DFT results

Formula  Functional  Unit-cell volume (4 atoms) [Å³]
hexagonal diamond tin  DFT-PBEsol  139.4